DFT results

When WRh<sub>5</sub>Zn<sub>4</sub> (No. 123) is calculated with r²SCAN, the C<sub>11</sub> is 315 GPa, the C<sub>12</sub> is 146 GPa, the C<sub>13</sub> is 195 GPa, the C<sub>33</sub> is 247 GPa, the C<sub>44</sub> is 134 GPa and the C<sub>66</sub> is 108 GPa.
We ran r2SCAN+rVV10 on Na2SbAsSeS3 (P1) and found that its bulk modulus B<sub>0</sub> is 22 GPa.
We ran Boltzmann equation in PET-MAD, on a structure that the potential relaxed and DFT didn't, with Si's mass set to 65.4 on zinc silicon phosphide (No. 122) (temperature: 300, mass of: Si, mass: 65.4) and found that its coherence fraction κ<sub>C</sub>/κ<sub>L</sub> at 300 K (MLIP, BTE, one element's mass changed) is 1.00 %, its 4ph share of the total scattering rate of heat-carrying phonons at 300 K (phonon BTE with an ML potential, mass substitution on one element) is 8.0 %, its mean free path above which phonons carry half of the heat at 300 K (Boltzmann transport equation, machine-learned potential, altered mass for one element) is 431.1 nm, its lattice thermal conductivity along the a axis at 300 K from the Boltzmann transport equation using a machine learning interatomic potential, with the mass of one element altered is 35.43 W/m·K, its b-axis lattice thermal conductivity κ<sub>lat</sub> at 300 K with mass substitution on one element (machine-learned interatomic potential, phonon BTE) is 35.43 W/m·K and its c-axis lattice thermal conductivity κ<sub>l</sub> at T = 300 K from Boltzmann transport with a machine-learning force field (MLFF) and a modified mass for one atomic species is 34.65 W/m·K.
When lanthanum dioxycarbonate (No. 40) is calculated with r²SCAN, the mean atomic volume is 14.4 Å³/atom.
When the I-42d MgSiAs<sub>2</sub> (110)/I-42d AgGaSe<sub>2</sub> (110) heterojunction, lattice match 2 is calculated with r2SCAN+rVV10 with HSE06 band edges (remark: this method missed its lab check), the E<sub>v</sub>(MgSiAs<sub>2</sub>) - E<sub>v</sub>(AgGaSe<sub>2</sub>) is 0.20 eV and the E<sub>c</sub>(MgSiAs<sub>2</sub>) - E<sub>c</sub>(AgGaSe<sub>2</sub>) is 0.57 eV.
When Ca2Ir3Sn5 (Cmc21) is calculated with r²SCAN, the theoretical band gap E<sub>g</sub> is 0.00 eV.
When C<sub>16</sub>H<sub>10</sub>AgF<sub>6</sub>N<sub>4</sub>O<sub>2</sub>Sb (No. 2) is calculated with r2SCAN+rVV10, the EFG tensor eigenvalue V<sub>zz</sub> for Ag is 6.34 ×10²¹ V/m², the Ag quadrupolar asymmetry parameter η<sub>Q</sub> is 0.59, the EFG tensor eigenvalue V<sub>zz</sub> for Sb is 1.25 ×10²¹ V/m², the Sb quadrupolar asymmetry parameter η<sub>Q</sub> is 0.43, the magnitude of C<sub>Q</sub>(Sb) is 16.5 MHz and the highest Sb NQR frequency is 4.78 MHz.
When Fe<sub>6</sub>SiB<sub>2</sub> (No. 71) is calculated with r2SCAN, from the optical spectrum, the free-carrier plasma energy is 3.40 eV.